Simulation summary

Task: estimate the PBEsol result for Pt2GeSi (P4/nmm).
Answer: density of states within about 0.2 eV of the Fermi level 0.178 states/eV per atom

Q: What does PBEsol give for ScHfAl (P4/nmm) (on the lattice of ScHfSn)?
A: The density of states within about 0.2 eV of the Fermi level is 0.928 states/eV per atom, the Drude plasma energy (mean over directions) is 2.762 eV, the Drude plasma energy (in the basal plane) is 2.996 eV, the Drude plasma energy (along c) is 2.221 eV, the resistivity times mean free path, ρλ (mean over directions) is 18.32 10⁻¹⁶ Ω m² and the resistivity times mean free path, ρλ (in the basal plane) is 16.03 10⁻¹⁶ Ω m².